LDA gives the point defect Ge_C in LaCo3CuC in P6/mmm, hexagonal (1 in 6) (remark: doubtful: it includes the strain energy of another functional's geometry) a substitution energy of 1.72 eV.

HSE06 predicts that the point defect Ga_As in Sc10Sb3As3 in P-62m, hexagonal (1 in 6) has a substitution energy of 1.13 eV.

r2SCAN+D3(BJ)+SOC predicts that the point defect P_N (site 1 of 4) in Y3Sc5N8 in C2/m, monoclinic (1 in 16) has a substitution energy of 3.03 eV.

HSE06 predicts that the point defect Hg_In in InAl6Sb7 in R3m, rhombohedral (1 in 4) (remark: doubtful: it includes the strain energy of another functional's geometry) has a substitution energy of 0.87 eV.

PBEsol gives vanadium incorporated on the aluminum sublattice (site 1 of 3) in ZrGa2-type TiAl2 (1 in 24) a substitution energy of 0.81 eV.

r2SCAN+rVV10 gives Cr substituting for In in chalcopyrite AgInSe2 in I-42d (1 in 8) (remark: doubtful: it includes the strain energy of another functional's geometry) a substitution energy of 0.95 eV.

r2SCAN+SOC gives the point defect W_Ti in ZrTi2H4 in Fd-3m, cubic (1 in 16) (remark: doubtful) a substitution energy of 1.39 eV.

PBEsol gives Sb substituting for Se (site 2 of 4) in Hg5Zn2Se7 in P1 (1 in 14) a substitution energy of 1.44 eV.

PBEsol gives the point defect Cd_Cu (next to 8 Au and 4 Zn) in Au4Cu3Zn in C2/m, monoclinic (1 in 12) a substitution energy of 0.07 eV.

HSE06 gives As substituting for S (site 2 of 3) in NbW2S3Te3 in Cm (1 in 9) (remark: doubtful: it includes the strain energy of another functional's geometry) a substitution energy of 1.67 eV.

r2SCAN-L predicts that Al substituting for Sn in MoSn2 in I4/mcm (1 in 16) (remark: doubtful: it includes the strain energy of another functional's geometry) has a substitution energy of 0.16 eV.

HSE06 gives the point defect Au_Ti in B11 TiAg in P4/nmm, tetragonal (1 in 16) a substitution energy of 0.65 eV.

LDA gives the point defect Ni_Mg in cubic Mg3N2 (1 in 24) (remark: doubtful: it includes the strain energy of another functional's geometry) a substitution energy of 3.38 eV.

SOGGA gives the point defect Ca_Sr (site 2 of 2) in Sr3Fe2CoO9 in P-3m1, trigonal (1 in 9) (remark: doubtful: it includes the strain energy of another functional's geometry) a substitution energy of 0.22 eV.

HSE06 predicts that the point defect S_O in antiperovskite Sr3SnO in Pm-3m, cubic (1 in 7) has a substitution energy of 2.09 eV.

r2SCAN+rVV10 gives Mn substituting for Zn (site 1 of 2) in Mg2CdZn2O5 in Imm2 (1 in 10) (remark: doubtful: it includes the strain energy of another functional's geometry) a substitution energy of -0.48 eV.

HSE06 predicts that the point defect I_Te (site 1 of 2) in Cd3Hg3S4Te2 in P3m1, trigonal (1 in 6) (remark: doubtful: it includes the strain energy of another functional's geometry) has a substitution energy of 0.13 eV.

HSE06 gives the point defect Ge_Sn in A15 V3Sn (1 in 8) (remark: doubtful: it includes the strain energy of another functional's geometry) a substitution energy of -1.11 eV.

PET-OMat-S (machine-learned potential) predicts that the point defect As_S (site 4 of 4) in Ta2NbWS8 in Pmm2, orthorhombic (1 in 32) (remark: doubtful: it includes the strain energy of another functional's geometry) has a substitution energy of 2.18 eV.

rSCAN predicts that Ga substituting for Al in purple plague (AuAl2) in Fm-3m (1 in 16) (remark: doubtful: it includes the strain energy of another functional's geometry) has a substitution energy of 0.42 eV.

HSE06 gives the point defect Ge_Au in Au3Cu in Pm-3m, cubic (1 in 24) (remark: doubtful: it includes the strain energy of another functional's geometry) a substitution energy of 0.49 eV.

HSE06 predicts that the point defect S_Cl in La3Ga4Cl in I4/mcm, tetragonal (1 in 4) has a substitution energy of -0.85 eV.

PET-MAD-S 1.6 (machine-learned potential) predicts that Sb substituting for Zn in Ti2ZnN in P63/mmc (1 in 8) has a substitution energy of -0.79 eV.

r2SCAN+SOC gives Se substituting for Te (4-fold site) in ZrTiTe3 in P-1 (1 in 18) (remark: doubtful: it includes the strain energy of another functional's geometry) a substitution energy of -0.75 eV.

r2SCAN+SOC predicts that Au substituting for Pd in BaPdRhGe2 in I-4m2 (1 in 5) (remark: doubtful: it includes the strain energy of another functional's geometry) has a substitution energy of 0.94 eV.

r2SCAN gives In substituting for Pd (4-fold site) in La2Pd3IrSn4 in C222 (1 in 9) a substitution energy of 1.25 eV.

SevenNet-0 (machine-learned potential) predicts that Ta substituting for Ge in LiNbO3-type ZnGeO3 in R3c (1 in 8) has a substitution energy of -3.63 eV.

HSE06 predicts that the point defect P_Te (site 1 of 2) in Ag2Ga2STe3 in C2, monoclinic (1 in 12) (remark: doubtful: it includes the strain energy of another functional's geometry) has a substitution energy of 1.32 eV.

PBEsol gives the point defect Fe_Zr (site 1 of 4) in Zr5Te6 in P-3m1, trigonal (1 in 15) a substitution energy of 3.45 eV.

r2SCAN gives the point defect O_N (site 4 of 6) in Sc2In3AlN6 in Pmm2, orthorhombic (1 in 12) a substitution energy of -1.87 eV.

PET-MAD-S 1.6 (machine-learned potential) predicts that the point defect P_N in K2N2F in P-1, triclinic (1 in 14) has a substitution energy of 0.59 eV.

PBEsol gives the point defect Sn_Ta (site 2 of 2) in HfTa2NbC4 in Pmm2, orthorhombic (1 in 8) a substitution energy of 5.36 eV.